First-principles data

Q: What does DFT-r2SCAN give for Na₂₆Li₂Mg₂₄RhBi₂₅ (P2, no. 3)?
A: The unit cell volume is 2220 Å³ and the number of formula units Z is 1.

Task: estimate the PET-OMAD-S (machine-learned potential) result for Ti3W3Zn4 (Amm2).
Answer: unit cell volume 295.1 Å³ and number of atoms in the cell 20

Task: estimate the DFT-r2SCAN result for Sc2TiWN4 (Pmmn).
Answer: unit cell volume (16 atoms) 164.5 Å³ and volume per atom 10.28 Å³

Q: What does DFT-r2SCAN give for TaNb₂C₃ (Amm2, no. 38)?
A: The unit cell volume (12 atoms) is 138.8 Å³.

Q: What does DFT-PBE give for β-quartz GeO₂?
A: The unit cell volume (9 atoms) is 152.0 Å³.

Task: estimate the DFT-r2SCAN result for CaHgTi₂O₆ (Pmc2₁, no. 26).
Answer: unit cell volume 228.0 Å³ and number of formula units Z 2

Task: estimate the AM05 result for CsAlTe₂ (C2/c, no. 15).
Answer: unit cell volume 678.7 Å³ and number of formula units Z 4

Q: What does DFT-PBEsol give for L21 Ni₂MnIn?
A: The unit cell volume (Z = 4) is 210.6 Å³ and the volume per atom is 13.16 Å³.

Task: estimate the PET-OMAD-S (machine-learned potential) result for anatase HfO₂.
Answer: unit cell volume 165.5 Å³ and number of formula units Z 4

Task: estimate the DFT-r2SCAN result for K₃Sc₂NpS₆ (C2/m, no. 12).
Answer: unit cell volume 589.2 Å³ and number of formula units Z 2

Q: What does DFT-r2SCAN give for Pt₃AlB (R-3c, no. 167)?
A: The unit cell volume (hexagonal axes) is 408.9 Å³ and the number of atoms in the cell is 30.

Task: estimate the vdW-DF-cx result for rock-salt ZrN (Fm-3m).
Answer: unit cell volume (8 atoms) 95.14 Å³

Task: estimate the rigid-ion Morse (force field) result for Li2BaSiO4 (I-42m).
Answer: unit cell volume 197.8 Å³, number of formula units Z 2 and volume per atom 12.36 Å³

Q: What does CHGNet 0.3.0 (machine-learned potential) give for B2 RuAl?
A: The unit cell volume (2 atoms) is 26.96 Å³.

Q: What does SevenNet-0 (machine-learned potential) give for AgZn₂GaO₄ (Aem2, no. 39)?
A: The unit cell volume (32 atoms) is 424.2 Å³.

Task: estimate the DFT-r2SCAN result for Be₄WO₇ (F-43m, no. 216).
Answer: unit cell volume 437.3 Å³, number of formula units Z 4 and volume per atom 9.110 Å³

Q: What does DFT-PBE give for Na₂TaNbO₆ (P4/m, no. 83)?
A: The unit cell volume (10 atoms) is 122.4 Å³.

Q: What does DFT-HSE06 give for Ti₄CrMoNi₂ (P4/mmm, no. 123)?
A: The unit cell volume (Z = 1) is 112.1 Å³.

Task: estimate the DFT-r2SCAN result for SrCuSF (P4/nmm, no. 129).
Answer: unit cell volume 134.2 Å³ and number of atoms in the cell 8

Q: What does PBE+D3(BJ) give for Cd2AsPTe6 (Cm)?
A: The unit cell volume (20 atoms) is 610.1 Å³ and the volume per atom is 30.50 Å³.

Task: estimate the DFT-r2SCAN result for Y₂Zn₆Ga (P-3m1, no. 164).
Answer: unit cell volume 159.4 Å³ and number of atoms in the cell 9

Q: What does GFN1-xTB (tight binding) give for AlB₅N₆ (P3m1, no. 156)?
A: The unit cell volume (12 atoms) is 81.14 Å³ and the volume per atom is 6.762 Å³.

Q: What does DFT (LDA) give for BaPt₂Sb₂ (I4/mmm, no. 139)?
A: The unit cell volume (10 atoms) is 243.2 Å³ and the volume per atom is 24.32 Å³.

Task: estimate the PBE+D3(BJ) result for LiHg (P-6m2, no. 187).
Answer: unit cell volume 38.20 Å³, number of formula units Z 1 and volume per atom 19.10 Å³